With DFT (r2SCAN), we obtain for the (111) face of tetragonal Y2NF3 (P42/mcm) a surface ionization energy of 4.63 eV.